Computed values

We ran r2SCAN on Li2EuGeO2S2 in C2 and found that its electrons per atom (filled shells, Eu 5d) is 0.9, its band centre from the valence band top (filled shells, Eu 5d) is -5.15 eV, its electrons per atom (filled shells, Eu 4f) is 7.0, its band centre from the valence band top (filled shells, Eu 4f) is -0.08 eV, its electrons per atom (filled shells, Ge 4s) is 0.8 and its band centre from the valence band top (filled shells, Ge 4s) is -10.74 eV. When Pd2AgBi in P4/mmm is calculated with r2SCAN, the electrons per atom (filled shells, Bi 6p) is 3.1 and the band centre from the Fermi level (filled shells, Bi 6p) is -3.97 eV. When cubic Al1 F6 Pu1 in No. 225 is calculated with r2SCAN+U, the electrons per atom (filled shells, Al 3p) is 0.5, the band centre from the valence band top (filled shells, Al 3p) is -6.87 eV, the electrons per atom (filled shells, Pu 6d) is 0.9, the band centre from the valence band top (filled shells, Pu 6d) is -5.86 eV, the electrons per atom (filled shells, Pu 5f) is 5.2 and the band centre from the valence band top (filled shells, Pu 5f) is -0.42 eV. When monoclinic Au1 Ba1 Bi1 Te3 in No. 11 is calculated with r2SCAN+rVV10, the electrons per atom (filled shells, Ba 5p) is 6.0, the band centre from the valence band top (filled shells, Ba 5p) is -13.81 eV, the electrons per atom (filled shells, Bi 6s) is 2.0, the band centre from the valence band top (filled shells, Bi 6s) is -11.18 eV, the electrons per atom (filled shells, Bi 6p) is 2.5 and the electrons per atom (filled shells, Au 5d) is 9.8. We ran r2SCAN on trigonal Mg1 O6 Sn1 Te1 in No. 150 and found that its electrons per atom (filled shells, Sn 5s) is 0.6, its band centre from the valence band top (filled shells, Sn 5s) is -6.40 eV, its electrons per atom (filled shells, Sn 5p) is 0.9, its band centre from the valence band top (filled shells, Sn 5p) is -3.88 eV, its electrons per atom (filled shells, Te 5s) is 0.7 and its band centre from the valence band top (filled shells, Te 5s) is -9.24 eV. When cubic Ba4 Cu3 O9 Y1 in No. 223 is calculated with r2SCAN, the electrons per atom (filled shells, O 2p) is 5.2 and the band centre from the Fermi level (filled shells, O 2p) is -2.71 eV. We ran r2SCAN on tetragonal As2 Pd7 Sb1 in No. 139 and found that its electrons per atom (filled shells, As 4s) is 1.6, its band centre from the Fermi level (filled shells, As 4s) is -12.41 eV, its electrons per atom (filled shells, As 4p) is 3.5 and its band centre from the Fermi level (filled shells, As 4p) is -5.00 eV. We ran r2SCAN on monoclinic Ba1 Cu1 H4 K1 in No. 11 and found that its electrons per atom (filled shells, K 3p) is 6.0, its band centre from the valence band top (filled shells, K 3p) is -14.17 eV, its electrons per atom (filled shells, Ba 5p) is 6.0, its band centre from the valence band top (filled shells, Ba 5p) is -12.67 eV, its electrons per atom (filled shells, Cu 3d) is 9.8 and its band centre from the valence band top (filled shells, Cu 3d) is -1.69 eV. We ran r2SCAN on tetragonal Ca1 Ru2 Si2 Sr1 in No. 99 and found that its electrons per atom (filled shells, Ru 4d) is 7.7, its band centre from the Fermi level (filled shells, Ru 4d) is -2.41 eV, its electrons per atom (filled shells, Si 3p) is 3.1 and its band centre from the Fermi level (filled shells, Si 3p) is -3.09 eV. We ran r2SCAN on orthorhombic P1 Sn3 V12 in No. 47 and found that its electrons per atom (filled shells, P 3p) is 3.8 and its band centre from the Fermi level (filled shells, P 3p) is -4.80 eV. We ran r2SCAN on hexagonal Sc3 Si3 Zr2 in No. 193 and found that its electrons per atom (filled shells, Sc 3d) is 1.8, its band centre from the Fermi level (filled shells, Sc 3d) is -1.32 eV, its electrons per atom (filled shells, Zr 4d) is 3.2, its band centre from the Fermi level (filled shells, Zr 4d) is -1.98 eV, its electrons per atom (filled shells, Si 3p) is 3.2 and its band centre from the Fermi level (filled shells, Si 3p) is -2.44 eV. We ran r2SCAN on hexagonal Ge1 Pd6 Sb2 in No. 189 and found that its electrons per atom (filled shells, Pd 4d) is 9.4, its band centre from the Fermi level (filled shells, Pd 4d) is -3.59 eV, its electrons per atom (filled shells, Ge 4s) is 1.4, its band centre from the Fermi level (filled shells, Ge 4s) is -9.96 eV, its electrons per atom (filled shells, Ge 4p) is 2.7 and its band centre from the Fermi level (filled shells, Ge 4p) is -4.81 eV. When Ti2Zn3Ga in Pmm2 is calculated with r2SCAN, the electrons per atom (filled shells, Ti 3d) is 3.2, the band centre from the Fermi level (filled shells, Ti 3d) is -1.41 eV, the electrons per atom (filled shells, Zn 3d) is 9.9, the band centre from the Fermi level (filled shells, Zn 3d) is -7.48 eV, the electrons per atom (filled shells, Ga 4s) is 1.3 and the band centre from the Fermi level (filled shells, Ga 4s) is -7.13 eV. We ran r2SCAN+rVV10 on C3H10CdCl2O2S in Pna21 and found that its electrons per atom (filled shells, Cd 4d) is 10, its band centre from the valence band top (filled shells, Cd 4d) is -6.37 eV, its electrons per atom (filled shells, H 1s) is 0.6, its band centre from the valence band top (filled shells, H 1s) is -5.08 eV, its electrons per atom (filled shells, C 2p) is 3.2 and its band centre from the valence band top (filled shells, C 2p) is -4.60 eV. When rhombohedral In1 Sb1 Te2 in No. 160 is calculated with r2SCAN+rVV10, the electrons per atom (filled shells, Te 5s) is 1.8, the band centre from the Fermi level (filled shells, Te 5s) is -11.59 eV, the electrons per atom (filled shells, Te 5p) is 4.3 and the band centre from the Fermi level (filled shells, Te 5p) is -3.17 eV. We ran r2SCAN+rVV10 on monoclinic C11H15Cl2N2O3Re in No. 4 and found that its electrons per atom (filled shells, N 2p) is 3.4, its band centre from the valence band top (filled shells, N 2p) is -6.25 eV, its electrons per atom (filled shells, H 1s) is 0.6, its band centre from the valence band top (filled shells, H 1s) is -5.75 eV, its electrons per atom (filled shells, Re 5d) is 4.7 and its band centre from the valence band top (filled shells, Re 5d) is -3.85 eV. We ran r2SCAN on monoclinic AgBiW2O8 (silver bismuth tungstate) in No. 12 and found that its electrons per atom (filled shells, Ag 4d) is 9.9, its band centre from the valence band top (filled shells, Ag 4d) is -1.20 eV, its electrons per atom (filled shells, Bi 6s) is 1.8, its band centre from the valence band top (filled shells, Bi 6s) is -8.12 eV, its electrons per atom (filled shells, Bi 6p) is 1.1 and its band centre from the valence band top (filled shells, Bi 6p) is -4.70 eV. We ran r2SCAN on cubic Ba2 Ca1 O6 Os1 in No. 225 and found that its electrons per atom (filled shells, Ba 5p) is 5.9, its band centre from the Fermi level (filled shells, Ba 5p) is -12.27 eV, its electrons per atom (filled shells, Os 5d) is 5.0, its band centre from the Fermi level (filled shells, Os 5d) is -5.43 eV, its electrons per atom (filled shells, O 2p) is 5.1 and its band centre from the Fermi level (filled shells, O 2p) is -3.43 eV. We ran r2SCAN on orthorhombic Ge3 La2 Pt1 in No. 69 and found that its electrons per atom (filled shells, Ge 4s) is 1.3, its band centre from the Fermi level (filled shells, Ge 4s) is -9.13 eV, its electrons per atom (filled shells, Ge 4p) is 2.8 and its band centre from the Fermi level (filled shells, Ge 4p) is -3.18 eV. We ran r2SCAN on La2Rh3IrSb4 in P-4m2 and found that its electrons per atom (filled shells, La 5d) is 2.2, its band centre from the Fermi level (filled shells, La 5d) is -2.49 eV, its electrons per atom (filled shells, La 4f) is 0.2, its band centre from the Fermi level (filled shells, La 4f) is -1.80 eV, its electrons per atom (filled shells, Rh 4d) is 8.5 and its band centre from the Fermi level (filled shells, Rh 4d) is -2.77 eV. We ran r2SCAN+rVV10 on monoclinic La4 N2 Sb3 in No. 12 and found that its electrons per atom (filled shells, Sb 5p) is 3.6, its band centre from the Fermi level (filled shells, Sb 5p) is -1.53 eV, its electrons per atom (filled shells, N 2p) is 3.8 and its band centre from the Fermi level (filled shells, N 2p) is -1.81 eV. When Rb3K(SeO3)2 in P-3m1 is calculated with r2SCAN, the electrons per atom (filled shells, Rb 4p) is 6.0, the band centre from the valence band top (filled shells, Rb 4p) is -9.27 eV, the electrons per atom (filled shells, K 3p) is 6.0, the band centre from the valence band top (filled shells, K 3p) is -11.60 eV, the electrons per atom (filled shells, Se 4p) is 2.2 and the band centre from the valence band top (filled shells, Se 4p) is -4.39 eV. We ran r2SCAN on monoclinic Cu2 In1 Pt8 in No. 12 and found that its electrons per atom (filled shells, Pt 5d) is 9.0, its band centre from the Fermi level (filled shells, Pt 5d) is -3.26 eV, its electrons per atom (filled shells, Cu 3d) is 9.7, its band centre from the Fermi level (filled shells, Cu 3d) is -2.29 eV, its electrons per atom (filled shells, In 5s) is 1.1 and its band centre from the Fermi level (filled shells, In 5s) is -7.20 eV. We ran r2SCAN+rVV10 on PbPdNpSe3 in P21/m and found that its electrons per atom (filled shells, Pb 6s) is 1.9, its band centre from the Fermi level (filled shells, Pb 6s) is -7.79 eV, its electrons per atom (filled shells, Pb 6p) is 1.6, its electrons per atom (filled shells, Pd 4d) is 9.2, its band centre from the Fermi level (filled shells, Pd 4d) is -2.48 eV and its electrons per atom (filled shells, Np 6d) is 2.2.